Calculated properties

ZnPt2Si2 (C2/m); r²SCAN (remark: without LO-TO splitting); highest zone-center phonon 434 cm-1
Y2AgSe (Cmcm), (001) facet, 4.1 Å thick film; PET-OMat-S (machine-learned potential); surface energy 0.94 J/m2
BaAgP (P-6m2); r2SCAN+rVV10; gap slope with pressure -1.9 meV/GPa; calculated gap slope with log volume 0.11 eV; calculated least direct gap slope with log volume -3.32 eV; hydrostatic bulk modulus 57.8 GPa
Na2Pa2HfSe6 (C2/m); r2SCAN+rVV10; formation energy -1.49 eV/atom
Zr6CoGa2H10 (P-62c); r²SCAN; electrons per atom (filled shells, Ga 4p) 2.3; band centre from the Fermi level (filled shells, Ga 4p) -2.36 eV; electrons per atom (filled shells, H 1s) 1.1; band centre from the Fermi level (filled shells, H 1s) -6.55 eV
U2Ru3Al (P63/mmc); OFR2 (remark: doubtful: it includes the strain energy of another functional's geometry); formation energy -0.34 eV/atom
Zn3TeSe2 (Cc); r2SCAN+SOC; valence split off energy 0.56 eV; valence spin splitting 0.00 meV; valence spin splitting coefficient α 0.05 eV Å; conduction spin splitting 0.00 meV
Mg2ZrRh4Sn (P4/mmm); HSE06; calculated band gap 0.00 eV
Cs2NbBrCl6 (P-1); r2SCAN+rVV10; distance to the next valence band 0.14 eV
C6H4KN3O3S (P212121); r2SCAN+rVV10; elastic constant (C44) 7.3 GPa; elastic constant (C55) 10.1 GPa; elastic constant (C66) 13.6 GPa
V2AlC/4H-SiC(000-1) metal-semiconductor junction; r2SCAN with HSE06 band edges (remark: this method failed its lab check); electron barrier 0.84 eV; hole barrier 2.30 eV
NbRu4Sn3 (I4/mmm); r²SCAN; resistivity times mean free path along worst axis 58.6 ×10⁻¹⁶ Ω m²; spin polarisation of current 44 %
ordered MgTe0.5Se0.5 (R3m); AMSET without the carriers' screening of phonons (r2SCAN's bands fitted to HSE06's, with spin-orbit coupling); mobility of holes at 600 K by AMSET 12 cm²/(V s); peak power factor with holes at 600 K by AMSET 4.1 μW/(cm K²); Seebeck coefficient with 10¹⁹ holes per cm³ at 600 K by AMSET 364 μV/K; peak figure of merit with holes at 600 K for an assumed lattice 0.22; mobility of holes at 600 K by AMSET along the second-best axis 18 cm²/(V s); rate at which polar phonons scatter holes in the pure crystal at 600 K 195.9 per ps
LaYCu2O2S2 (P4mm); r²SCAN; rms displacement along one axis at 298 K (La) 0.074 Å; rms displacement along one axis at 298 K (Y) 0.077 Å; rms displacement along one axis at 298 K (Cu) 0.145 Å; rms displacement along one axis at 298 K (O) 0.081 Å; rms displacement along one axis at 298 K (S) 0.097 Å
YScPtGa (Amm2); r²SCAN; colour CIELAB (L*) 78; colour CIELAB (a*) 0.00; colour CIELAB (b*) 13; colour CIELAB (C*) 13
Ba3In2O6 (I4/mmm), uniaxial strain ε = -0.75% along [100]; PBEsol; hole mass (harmonic mean over directions) 0.941 m_e; energy relative to the unstrained cell 0.200 meV/atom; uniaxial stress, positive in tension -0.421 GPa
PrDyS3 (Pnma); r²SCAN; formation energy -2.40 eV/atom
NaRhF6 (R-3); mBEEF; magnetic moment 0.25 μB/atom
Na3Cu(CO3)(PO4) (P21/m); r2SCAN shifted to the HSE06 gap; refractive index at long wavelengths 1.60; electronic permittivity 2.56; refractive index at 589 nm 1.62; birefringence at long wavelengths 0.072; birefringence at 589 nm 0.083; Abbe number 36
ordered Sc2Te2.5Se0.5 (C2/m), (001) facet, outermost layer a half-occupied layer of Te, subsurface Te and Sc; r2SCAN+rVV10; surface energy 0.45 J/m2
C10H32CoN6O16S2 (P-1); r2SCAN+U+rVV10; mean Bader charge (N) -1.34 e; mean Bader charge (H) 0.45 e; mean Bader charge (Co) 1.50 e; mean Bader charge (C) 0.55 e; mean Bader charge (O) -1.34 e; mean Bader charge (S) 4.07 e
ZrPd6Au (P4/mmm); r²SCAN; calculated band gap with spin-orbit coupling 0.00 eV
RbPb2PuCl8 (P-1); r2SCAN+U; energy above hull 59 meV/atom; density 4.23 g/cm³
Ir6NiGa5, (001)-oriented slab, approximately 13 Å thick, {110} in cubic notation, with cadmium replacing the outermost gallium; PBEsol; magnetic moment 0.07 μB/atom
Ca2Ag2In (P4/mbm); r²SCAN; field gradient Vzz (Ca) 1.03 ×10²¹ V/m²; field gradient's asymmetry (Ca) 0.23; quadrupole coupling size (Ca) 1.02 MHz; highest NQR line (Ca) 0.217 MHz; field gradient Vzz (Ag) 8.91 ×10²¹ V/m²; field gradient's asymmetry (Ag) 0.45
BeO (P42/mnm), ε = +1% along [001], all other strain components zero; r2SCAN0; calculated smallest direct gap 10.29 eV [observed: unstrained BeO (P63mc): band gap = 10.4 eV]
MgS (R3m), electrons; r2SCAN+SOC; Seebeck coefficient at 600 K (doping 1e+18 per cm³) -420 μV/K; Seebeck coefficient at 600 K (doping 1e+19 per cm³) -228 μV/K; Seebeck coefficient at 600 K (doping 1e+20 per cm³) -79 μV/K
V2.5Mn2.5SiB2 (I4/mcm), disordered solid solution; r²SCAN; mean sizes of spin moments in atomic spheres (V) 0.32 μB; mean sizes of spin moments in atomic spheres (Mn) 2.18 μB; mean sizes of spin moments in atomic spheres (Si) 0.06 μB; mean sizes of spin moments in atomic spheres (B) 0.07 μB
K2Sn2S5 (C2/c); r2SCAN+rVV10; formation energy -0.93 eV/atom
ordered AlGaS0.5Se2.5 (P-3m1); LAK (remark: doubtful: it includes the strain energy of another functional's geometry); formation energy -0.64 eV/atom
Ba3HfTa4O15 (Pc); r²SCAN; volume 14.1 Å³/atom
InSn3Bi (Pnma); r2SCAN+rVV10; states at the Fermi level per eV per atom of its element (In 5s) 0.12; states at the Fermi level per eV per atom of its element (In 5p) 0.29; states at the Fermi level per eV per atom of its element (Sn 5s) 0.085; states at the Fermi level per eV per atom of its element (Sn 5p) 0.40; states at the Fermi level per eV per atom of its element (Bi 6s) 0.034; states at the Fermi level per eV per atom of its element (Bi 6p) 0.50